r2SCAN run on BaInAl (C2/m) finished: G-modulus = 28.3 GPa, Young's modulus = 67.5 GPa, transverse contraction ratio = 0.19, theoretical density = 5.16 g cm⁻³, bulk modulus under hydrostatic loading = 35.9 GPa, A^U = 0.53
r2SCAN+U run on BiCo2F9 (C2) finished: G-modulus = 19.8 GPa, Young's modulus = 46.6 GPa, transverse contraction ratio = 0.18, theoretical density = 5.03 g cm⁻³, bulk modulus under hydrostatic loading = 19.3 GPa, A^U = 4.2
r2SCAN run on C15 TmPt2 finished: G-modulus = 82.3 GPa, Young's modulus = 215 GPa, transverse contraction ratio = 0.31, theoretical density = 17 g cm⁻³, bulk modulus under hydrostatic loading = 187 GPa, A^U = 0.33
r2SCAN run on PrRh3B (Pm-3m) finished: G-modulus = 81.3 GPa, Young's modulus = 212 GPa, transverse contraction ratio = 0.31, theoretical density = 9.98 g cm⁻³, bulk modulus under hydrostatic loading = 182 GPa, A^U = 0.21
r2SCAN run on Mn3Al10 (P6_3/mmc) finished: G-modulus = 72 GPa, Young's modulus = 175 GPa
r2SCAN run on ZnSc6S5 (C2/m) finished: G-modulus = 61.6 GPa, Young's modulus = 152 GPa, transverse contraction ratio = 0.23, theoretical density = 3.79 g cm⁻³, bulk modulus under hydrostatic loading = 95.3 GPa, A^U = 0.59
r2SCAN run on YAu (Cmcm) finished: G-modulus = 17.7 GPa, Young's modulus = 49.9 GPa, transverse contraction ratio = 0.41, theoretical density = 9.98 g cm⁻³, bulk modulus under hydrostatic loading = 88.5 GPa, A^U = 11
r2SCAN+U run on Fe17O18 (P-1) finished: G-modulus = 64.4 GPa, Young's modulus = 171 GPa, transverse contraction ratio = 0.33, theoretical density = 5.67 g cm⁻³, bulk modulus under hydrostatic loading = 165 GPa, A^U = 0.09
r2SCAN+rVV10 run on CdSnSbAs (R3m) finished: G-modulus = 19.0 GPa, Young's modulus = 50.2 GPa, transverse contraction ratio = 0.32, theoretical density = 5.71 g cm⁻³, bulk modulus under hydrostatic loading = 46.5 GPa, A^U = 1.1
r2SCAN run on NaHoGeO4 (Pnma) finished: G-modulus = 51 GPa, Young's modulus = 130 GPa
r2SCAN run on Rh4SiSb3 (Pm) finished: G-modulus = 66.0 GPa, Young's modulus = 173 GPa, transverse contraction ratio = 0.31, theoretical density = 9.56 g cm⁻³, bulk modulus under hydrostatic loading = 153 GPa, A^U = 0.56
r2SCAN+rVV10 run on Na7AgPd4Te7Se (Cm) finished: G-modulus = 11.5 GPa, Young's modulus = 31 GPa
r2SCAN run on Sr6Ir(CN2)2N3 (P21212) finished: G-modulus = 29.2 GPa, Young's modulus = 76.1 GPa, transverse contraction ratio = 0.30, theoretical density = 4.95 g cm⁻³, bulk modulus under hydrostatic loading = 63.5 GPa, A^U = 0.28
r2SCAN run on CdSiAsP (I2_12_12_1) finished: G-modulus = 38.2 GPa, Young's modulus = 98.1 GPa, transverse contraction ratio = 0.28, theoretical density = 4.54 g cm⁻³, bulk modulus under hydrostatic loading = 75.0 GPa, A^U = 0.73
r2SCAN run on Th3Fe14Be (P-62m) finished: G-modulus = 56 GPa, Young's modulus = 146 GPa
r2SCAN run on FeCo5Al6 (Cmmm) finished: G-modulus = 146 GPa, Young's modulus = 352 GPa, transverse contraction ratio = 0.20, theoretical density = 6.29 g cm⁻³, bulk modulus under hydrostatic loading = 197 GPa, A^U = 0.10
r2SCAN run on ScTiN2 (R-3m) finished: G-modulus = 193 GPa, Young's modulus = 462 GPa
r2SCAN+rVV10 run on Tl5Bi (C2/m) finished: G-modulus = 7 GPa, Young's modulus = 20 GPa
r2SCAN run on protactinium nitride (PaN) (Fm-3m) finished: G-modulus = 101 GPa, Young's modulus = 265 GPa, transverse contraction ratio = 0.31, theoretical density = 13.5 g cm⁻³, bulk modulus under hydrostatic loading = 234 GPa, A^U = 0.65
r2SCAN+rVV10 run on CaAl2Se4 (Cccm) finished: G-modulus = 23.1 GPa, Young's modulus = 58.2 GPa, transverse contraction ratio = 0.26, theoretical density = 3.90 g cm⁻³, bulk modulus under hydrostatic loading = 38.7 GPa, A^U = 1.2
r2SCAN run on Rb2U3O8(IO3)4 (P-1) finished: G-modulus = 15.6 GPa, Young's modulus = 37.6 GPa, transverse contraction ratio = 0.21, theoretical density = 5.67 g cm⁻³, bulk modulus under hydrostatic loading = 18.1 GPa, A^U = 2.4
r2SCAN+rVV10 run on AuInSnSe3 (Cmcm) finished: G-modulus = 21.9 GPa, Young's modulus = 56.9 GPa, transverse contraction ratio = 0.30, theoretical density = 7.37 g cm⁻³, bulk modulus under hydrostatic loading = 41.7 GPa, A^U = 1.0
r2SCAN run on La2PdCu (P21/m) finished: G-modulus = 10.7 GPa, Young's modulus = 30.2 GPa, transverse contraction ratio = 0.41, theoretical density = 7.29 g cm⁻³, bulk modulus under hydrostatic loading = 57.4 GPa, A^U = 0.78
r2SCAN run on Y2CoB10 (Pbam) finished: G-modulus = 128 GPa, Young's modulus = 316 GPa, transverse contraction ratio = 0.23, theoretical density = 4.53 g cm⁻³, bulk modulus under hydrostatic loading = 194 GPa, A^U = 1.2